Calculated properties

formula; space group; functional; remark; result
γ-Ge3N4; Fd-3m; r²SCAN+D3(BJ); -; "unit cell volume 549.5 Å³; number of formula units Z 8"
Pt5SnSi; P4/mmm; r²SCAN; -; "unit cell volume 111.5 Å³; number of atoms in the cell 7"
Eu₂HgSeTe₂; I4/mmm, No. 139; PBEsol; -; "volume of the unit cell (Z = 2) 362.7 Å³; volume per atom 30.23 Å³"
Ca₂MnI₆; P3̄1m, No. 162; rev-vdW-DF2; -; cell volume (Z = 1) 339.7 Å³
YNiH₃; Cmcm, No. 63; r²SCAN; -; "unit cell volume 186.0 Å³; number of formula units Z 4"
Ca₆SnPbNF; F4̄3m, No. 216; PBEsol; -; conventional cell volume (40 atoms) 919.5 Å³
CrGa; P4/nmm, No. 129; MACE-MPA-0 (machine-learned potential); -; unit cell volume (Z = 2) 55.20 Å³
LaLuAl₂O₆; I4̄2m, No. 121; PBE; -; cell volume (Z = 2) 211.9 Å³
HfSnSi₂CGe₃; Cm, No. 8; PET-MAD-S 1.6 (machine-learned potential); -; "volume of the unit cell 320.5 Å³; number of atoms in the cell 16"
YLaSi₂; Pmc2₁, No. 26; SOGGA; -; "unit cell volume 182.4 Å³; number of formula units Z 2"
Pt₅PdTe₁₂; C2/m, No. 12; r²SCAN+D3(BJ); -; "cell volume V (Z = 2) 933.9 Å³; volume per atom 25.94 Å³"
HfOTe; P4/nmm; PBEsol; -; "cell volume 114.7 Å³; number of formula units Z 2"
Zr₃Mo₁₃; Amm2, No. 38; PET-MAD-S 1.6 (machine-learned potential); -; "volume of the unit cell 533.9 Å³; number of atoms in the cell 32"
ZnBe₂N₂; P3̄m1, No. 164; HSE06; -; "cell volume (Z = 1) 38.15 Å³; volume per atom 7.630 Å³"
rhombohedral cesium tribromogermanate; -; BLYP; it relaxed far from the starting structure; cell volume V (hexagonal axes, 15 atoms) 694.4 Å³
tetragonal germanium(IV) oxide; -; r²SCAN; -; volume of the conventional unit cell (6 atoms) 56.08 Å³
La₃MgBi₅; P6₃/mcm, No. 193; r²SCAN; -; "volume of the unit cell 554.0 Å³; number of atoms in the cell 18"
GaP (gallium monophosphide); P4₂/mnm, No. 136; r²SCAN+D3(BJ); -; "volume of the unit cell 171.3 Å³; number of formula units Z 4"
RbLaS₂; R3̄m, No. 166; PET-OMAD-S (machine-learned potential); -; "cell volume V (hexagonal axes) 356.7 Å³; number of formula units Z 3"
TlBiTe₂ (thallium bismuth ditelluride); R3̄m, No. 166; rev-vdW-DF2; -; unit cell volume (hexagonal axes, Z = 3) 422.0 Å³
Ba₂LuNbO₆; Fm3̄m, No. 225; r²SCAN; -; conventional cell volume (Z = 4) 589.6 Å³
Zr₃AlC; Pm3̄m, No. 221; r²SCAN; -; "unit cell volume 92.24 Å³; number of atoms in the cell 5; volume per atom 18.45 Å³"
Ba₄P₂O; Cmce, No. 64; r²SCAN+rVV10; -; conventional cell volume (Z = 4) 878.9 Å³
Hf₃NbC₄; Pm3̄m, No. 221; PBE; -; "unit cell volume 97.43 Å³; number of atoms in the cell 8"
GeSi₁₀C₅; P3m1, No. 156; GFN1-xTB (tight binding); -; "cell volume V 256.2 Å³; number of atoms in the cell 16"
Sc₂Ga₄O₉; C2/m, No. 12; HSE06; -; "volume of the conventional unit cell 682.2 Å³; number of formula units Z 4; volume per atom 11.37 Å³"
B2 TaMo; -; r²SCAN; -; "conventional cell volume 33.22 Å³; number of formula units Z 1"
Co₄Al₃Ni; Immm, No. 71; SevenNet-l3i5 (machine-learned potential); -; unit cell volume (16 atoms) 186.8 Å³
Hf2TaBi; P4/mmm; r²SCAN; -; "unit cell volume (Z = 1) 85.40 Å³; volume per atom 21.35 Å³"
CoCu2; Fm-3m; MEAM (force field); -; "unit-cell volume (12 atoms) 167.8 Å³; volume per atom 13.98 Å³"
TiWAl2; Cmmm; PBEsol; -; cell volume (Z = 2) 122.1 Å³
PdRuCl₆; C2/m, No. 12; r²SCAN+rVV10; -; "unit-cell volume 374.1 Å³; number of formula units Z 2"